HfZr4Zn in P4/mmm, -1.5% biaxial strain in the (100) plane by DFT-PBEsol => near-Fermi-level density of states (DOS, window half-width ≈ 0.2 eV) 1.191 states/eV per atom, energy relative to the unstrained structure 4.549 meV atom⁻¹, average of the two in-plane principal stresses (tension taken as positive) -2.370 GPa
Ag1 Ba1 La1 S3 in Cmcm by r²SCAN+rVV10 => calculated VBM–CBM gap 2.14 eV
Ca3Ni4Si2 in C2/m by DFT (r2SCAN) => unscreened free-carrier plasma energy ħω_p 4.12 eV, smallest eigenvalue of the unscreened plasma frequency tensor 1.57 eV, lowest plasmon energy 13.36 eV, Q$_{LSP}$ (−ε′/ε″) at 633 nm 0.15, percentage of solar radiation absorbed by an opaque slab 42 %, T$_{vis}$ of a 10 nm film 35 %
BeS$_{1-x}$Se$_x$ (x = 0.246) in F$\bar{4}$3m, randomly mixed alloy by hybrid DFT (HSE06) => calculated VBM–CBM gap 3.82 eV